TiMnIrNi (Pmmm)
functional: r²SCAN
remark: not the ground state
magnetic moment: 3.81 μB/formula unit

Ga32As8P23N (C222, orthorhombic)
functional: r²SCANh
net magnetisation per formula unit: 0.00 μ_B

CoF3·2H2O (C2/m, monoclinic)
functional: r²SCAN+rVV10
total magnetic moment: 0.00 μB per formula unit

FeMoO4 (iron molybdenum oxide) (C2, monoclinic)
functional: r²SCAN+U
total magnetic moment: 0.00 μB per formula unit

As2Se3 (C2/m, monoclinic)
functional: r²SCAN+D4
net moment: 0.00 μB/formula unit

CaDy3WMn3B16 (Pm, monoclinic)
functional: r²SCAN
remark: 4f moments left out; the magnetic order is undecided
magnetic moment per formula unit: 3.93 μB

CsKPtTe2 (cesium potassium platinum telluride) (Cmcm, orthorhombic)
functional: optB86b-vdW
net moment: 0.00 μB/formula unit

SrLaPt (Pmmn)
functional: r²SCAN+rVV10
net moment per formula unit: 0.00 μB